According to r2SCAN meta-GGA, hexagonal barium platinate (P63mc) has a G of 28 GPa and a Young's modulus of elasticity of 74 GPa.
At the r2SCAN meta-GGA level, trigonal CrVP2 (P-3m1) shows a G of 103 GPa, a Young's modulus of elasticity of 240 GPa, a Poisson's ratio σ of 0.16, a ρ_calc of 4.84 g/cm^3, a bulk modulus −V(∂P/∂V) of 114 GPa and a universal elastic anisotropy (AU) of 0.89.
According to r2SCAN meta-GGA, HoCr2Si2 (I4/mmm) has a G of 70.5 GPa, a Young's modulus of elasticity of 172 GPa, a Poisson's ratio σ of 0.22, a ρ_calc of 6.46 g/cm^3, a bulk modulus −V(∂P/∂V) of 103 GPa and a universal elastic anisotropy (AU) of 0.51.
At the r2SCAN meta-GGA level, monoclinic Mn5VC3 (P2/m) shows a G of 101 GPa and a Young's modulus of elasticity of 250 GPa.
According to r2SCAN meta-GGA, orthorhombic Ga2Cu3Sr (Cmcm) has a G of 34.8 GPa, a Young's modulus of elasticity of 90.9 GPa, a Poisson's ratio σ of 0.30, a ρ_calc of 6.59 g/cm^3, a bulk modulus −V(∂P/∂V) of 76.4 GPa and a universal elastic anisotropy (AU) of 0.24.
According to r2SCAN meta-GGA, tetragonal Ru5V4Ge (P4/mmm) has a G of 95.7 GPa, a Young's modulus of elasticity of 254 GPa, a Poisson's ratio σ of 0.33, a ρ_calc of 9.65 g/cm^3, a bulk modulus −V(∂P/∂V) of 246 GPa and a universal elastic anisotropy (AU) of 0.04.
At the r2SCAN meta-GGA level, rhombohedral Ni4SrSb2 (R-3m) shows a G of 26.2 GPa, a Young's modulus of elasticity of 71.8 GPa, a Poisson's ratio σ of 0.37, a ρ_calc of 7.48 g/cm^3, a bulk modulus −V(∂P/∂V) of 90.8 GPa and a universal elastic anisotropy (AU) of 19.
According to r2SCAN meta-GGA, tetragonal Au2PtMg (P4/mmm) has a G of 56.6 GPa, a Young's modulus of elasticity of 151 GPa, a Poisson's ratio σ of 0.34, a ρ_calc of 15.6 g/cm^3, a bulk modulus −V(∂P/∂V) of 155 GPa and a universal elastic anisotropy (AU) of 0.54.
According to r2SCAN+rVV10, hexagonal ZrTeSe (P63mc) has a G of 15.5 GPa, a Young's modulus of elasticity of 39.4 GPa, a Poisson's ratio σ of 0.27, a ρ_calc of 5.69 g/cm^3, a bulk modulus −V(∂P/∂V) of 25.1 GPa and a universal elastic anisotropy (AU) of 5.1.
At the r2SCAN meta-GGA level, Cs3NpO4(OH)2·3H2O (C2/c) shows a G of 11.3 GPa, a Young's modulus of elasticity of 29.6 GPa, a Poisson's ratio σ of 0.31, a ρ_calc of 4.50 g/cm^3, a bulk modulus −V(∂P/∂V) of 24.8 GPa and a universal elastic anisotropy (AU) of 0.56.
At the r2SCAN+rVV10 level, monoclinic CaBiO5P (P21/c) shows a G of 36 GPa and a Young's modulus of elasticity of 92 GPa.
According to r2SCAN meta-GGA, hexagonal AlCuSc (P-62m) has a G of 50.0 GPa, a Young's modulus of elasticity of 129 GPa, a Poisson's ratio σ of 0.29, a ρ_calc of 4.55 g/cm^3, a bulk modulus −V(∂P/∂V) of 104 GPa and a universal elastic anisotropy (AU) of 5.7.